{"formula": "Sc2(SeO3)2(SeO4)", "sg": "P21/c", "case": "C on O's site, site 4e at 0.27 0.72 0.88", "xc": "r2SCAN with HSE06 band edges", "trap level E_t − E_v (1−/2−) [eV]": 3.88, "trap depth E_c − E_t (1−/2−) [eV]": 1.79}
{"formula": "Na2HfSi2O7", "sg": "#2", "case": "Nb substituting for Hf (Nb_Hf)", "xc": "r2SCAN with HSE06 band edges", "acceptor ionization energy (0/1−) [eV]": 5.32}
{"formula": "Ba3AlF9", "sg": "Pnma", "case": "F vacancy, site 4c at 0.36 0.25 0.65", "xc": "DD-RSH-CAM", "trap level E_t − E_v (1+/0) [eV]": 9.43, "donor ionization energy (1+/0) [eV]": 3.32, "acceptor ionization energy (0/1−) [eV]": 10.74, "trap depth E_c − E_t (0/1−) [eV]": 2.01}
{"formula": "alpha-P3N5", "sg": "#15", "case": "O substituting for N (O_N), site (0.13, 0.36, 0.19), multiplicity 8, Wyckoff letter f", "xc": "r2SCAN with HSE06 band edges", "trap level E_t − E_v (1+/1−) [eV]": 3.12, "trap depth E_c − E_t (1+/1−) [eV]": 1.93}
{"formula": "Ca2Bi2Se5", "sg": "#164", "case": "Er substituting for Ca (Er_Ca)", "xc": "HSE", "remark": "4f levels left out", "trap level E_t − E_v (1+/0) [eV]": 1.44, "donor ionization energy (1+/0) [eV]": 0.00}
{"formula": "orthorhombic CaZrO3", "sg": "Pnma", "case": "F on O's site, site 8d at 0.2 0.56 0.7", "xc": "HSE", "remark": "further charges may be stable", "trap level E_t − E_v (1+/0) [eV]": 5.66, "donor ionization energy (1+/0) [eV]": 0.00}
{"formula": "normal spinel MgAl2O4", "case": "Mg vacancy (V_Mg)", "xc": "HSE", "trap level E_t − E_v (1−/2−) [eV]": 1.91, "trap depth E_c − E_t (1−/2−) [eV]": 5.27}
{"formula": "sinoite (Si2ON2)", "case": "Si on the N site (Si_N)", "xc": "r2SCAN with HSE06 band edges", "remark": "further charges may be stable", "trap level E_t − E_v (1+/0) [eV]": 1.66, "donor ionization energy (1+/0) [eV]": 4.95, "acceptor ionization energy (0/1−) [eV]": 3.16, "trap depth E_c − E_t (0/1−) [eV]": 3.45}
{"formula": "wurtzite AlN", "sg": "P63mc", "case": "Be on Al's site next to Zr on Al's site", "xc": "r²SCAN", "trap level E_t − E_v (1+/0) [eV]": -0.04, "acceptor ionization energy (0/1−) [eV]": 4.50}
{"formula": "Cd4OS3", "sg": "#31", "case": "S on the Cd site (S_Cd), Wyckoff site 2a, x = 0, y = 0.82, z = 0.45", "xc": "HSE", "trap level E_t − E_v (2+/1+) [eV]": 0.85, "trap depth E_c − E_t (2+/1+) [eV]": 0.92, "trap level E_t − E_v (1+/0) [eV]": 0.89, "donor ionization energy (1+/0) [eV]": 0.88}
{"formula": "CaCu2O4", "sg": "#88", "case": "Ca on the Cu site (Ca_Cu)", "xc": "HSE", "acceptor ionization energy (0/1−) [eV]": 1.02, "trap depth E_c − E_t (0/1−) [eV]": 1.25}
{"formula": "AgGaGeS4", "sg": "#82", "case": "Fe substituting for Ga (Fe_Ga)", "xc": "DD-RSH-CAM", "acceptor ionization energy (0/1−) [eV]": 1.93, "trap depth E_c − E_t (0/1−) [eV]": 1.81}
{"formula": "zinc-blende CdTe", "case": "vacancy–Br complex (V_Cd–Br_Te)", "xc": "HSE", "trap level E_t − E_v (1+/1−) [eV]": 0.32, "trap depth E_c − E_t (1+/1−) [eV]": 1.20}
{"formula": "AgCd2InS4", "sg": "I-42m", "case": "Y on Cd's site", "xc": "DD-RSH-CAM", "trap level E_t − E_v (1+/0) [eV]": 2.27, "donor ionization energy (1+/0) [eV]": 0.03}
{"formula": "GaSe", "sg": "#12", "case": "Ga vacancy (V_Ga), Wyckoff position 4i (0.25, 0, 0.7)", "xc": "r2SCAN+rVV10 with HSE06 band edges", "remark": "further charges may be stable", "trap level E_t − E_v (1+/1−) [eV]": 0.34, "trap depth E_c − E_t (1+/1−) [eV]": 1.82, "trap level E_t − E_v (1−/3−) [eV]": 1.91, "trap depth E_c − E_t (1−/3−) [eV]": 0.25}
{"formula": "CuAu-ordered InAlAs2", "sg": "P-4m2", "case": "As vacancy", "xc": "DD-RSH-CAM", "remark": "further charges may be stable", "trap level E_t − E_v (1+/1−) [eV]": 1.25, "trap depth E_c − E_t (1+/1−) [eV]": 0.42}
{"formula": "MgCd3Te4", "sg": "#215", "case": "Mg vacancy (V_Mg)", "xc": "r2SCAN+rVV10 with HSE06 band edges", "remark": "further charges may be stable", "trap level E_t − E_v (1−/2−) [eV]": 0.88, "trap depth E_c − E_t (1−/2−) [eV]": 1.12}
{"formula": "Sb2S3", "sg": "#12", "case": "Mg substituting for Sb (Mg_Sb), Wyckoff position 4i (0.25, 0, 0.68)", "xc": "r2SCAN+rVV10 with HSE06 band edges", "acceptor ionization energy (0/1−) [eV]": 0.02, "trap depth E_c − E_t (0/1−) [eV]": 1.75}
{"formula": "r-BS", "case": "Cl substituting for S (Cl_S)", "xc": "r2SCAN+rVV10 with HSE06 band edges", "trap level E_t − E_v (1+/0) [eV]": 1.56, "donor ionization energy (1+/0) [eV]": 1.39, "acceptor ionization energy (0/1−) [eV]": 2.87, "trap depth E_c − E_t (0/1−) [eV]": 0.09}
{"formula": "SrAlF5", "sg": "P21/c", "case": "Sm on Sr's site, site 4e at 0.18 0.22 0.36", "xc": "r2SCAN with HSE06 band edges", "remark": "4f levels left out", "trap level E_t − E_v (1+/0) [eV]": 8.63, "donor ionization energy (1+/0) [eV]": 1.19}
{"formula": "YAl3N4", "sg": "#8", "case": "Ni at an interstitial site (Ni_i)", "xc": "DD-RSH-CAM", "remark": "further charges may be stable", "trap level E_t − E_v (2+/1+) [eV]": 2.35, "trap depth E_c − E_t (2+/1+) [eV]": 1.95, "trap level E_t − E_v (1+/0) [eV]": 3.55, "donor ionization energy (1+/0) [eV]": 0.75}
{"formula": "brannerite-type ZnV2O6", "case": "Ni substituting for Zn (Ni_Zn)", "xc": "HSE", "trap level E_t − E_v (1+/0) [eV]": 0.52, "donor ionization energy (1+/0) [eV]": 3.29, "acceptor ionization energy (0/1−) [eV]": 3.51, "trap depth E_c − E_t (0/1−) [eV]": 0.30}
{"formula": "Mg2Mo3O8", "sg": "P63mc", "case": "Al on Mg's site, site 2b at 1/3 2/3 0", "xc": "HSE", "trap level E_t − E_v (1+/0) [eV]": 2.56, "donor ionization energy (1+/0) [eV]": 0.42}
{"formula": "CuSbS3", "sg": "R-3", "case": "N on S's site", "xc": "r2SCAN+rVV10 with HSE06 band edges", "acceptor ionization energy (0/1−) [eV]": 0.06, "trap depth E_c − E_t (0/1−) [eV]": 0.81}
{"formula": "Rb2PdF6", "sg": "Fm-3m", "case": "interstitial F", "xc": "r2SCAN with HSE06 band edges", "acceptor ionization energy (0/1−) [eV]": 2.89, "trap depth E_c − E_t (0/1−) [eV]": 1.72}
{"formula": "ZrO2", "sg": "#137", "case": "Al substituting for Zr (Al_Zr)", "xc": "DD-RSH-CAM", "remark": "further charges may be stable", "trap level E_t − E_v (1+/1−) [eV]": 2.20, "trap depth E_c − E_t (1+/1−) [eV]": 4.45}
{"formula": "3R-WS2", "case": "Ta substituting for W (Ta_W)", "xc": "r2SCAN+rVV10 with HSE06 band edges", "acceptor ionization energy (0/1−) [eV]": 0.09, "trap depth E_c − E_t (0/1−) [eV]": 1.51}
{"formula": "amorphous Si4O5N2", "case": "electrons trapped by the film itself, mean over sites", "xc": "HSE", "remark": "this method failed its lab check in oxides; a learned potential made the glass; HSE06 spreads holes too much in silica", "acceptor ionization energy (0/1−) [eV]": 4.62, "trap depth E_c − E_t (0/1−) [eV]": 0.84, "trap level E_t − E_v (1−/2−) [eV]": 4.15, "trap depth E_c − E_t (1−/2−) [eV]": 1.30, "trap level E_t − E_v (0/2−) [eV]": 4.39, "trap depth E_c − E_t (0/2−) [eV]": 1.07}
{"formula": "ZnBe3Se4", "sg": "#215", "case": "Al substituting for Be (Al_Be)", "xc": "DD-RSH-CAM", "trap level E_t − E_v (1+/0) [eV]": 3.64, "donor ionization energy (1+/0) [eV]": 0.36, "acceptor ionization energy (0/1−) [eV]": 3.67, "trap depth E_c − E_t (0/1−) [eV]": 0.33}
{"formula": "chalcopyrite BeSiAs2", "sg": "I-42d", "case": "Li on Be's site", "xc": "r2SCAN with HSE06 band edges", "acceptor ionization energy (0/1−) [eV]": 0.06, "trap depth E_c − E_t (0/1−) [eV]": 1.60}
{"formula": "AlPS4", "sg": "#112", "case": "H at an interstitial site (H_i)", "xc": "r2SCAN+rVV10 with HSE06 band edges", "remark": "further charges may be stable", "trap level E_t − E_v (1+/1−) [eV]": 1.91, "trap depth E_c − E_t (1+/1−) [eV]": 1.81}
{"formula": "CdGaON", "sg": "#29", "case": "Li substituting for Cd (Li_Cd)", "xc": "HSE", "acceptor ionization energy (0/1−) [eV]": 0.84, "trap depth E_c − E_t (0/1−) [eV]": 0.81}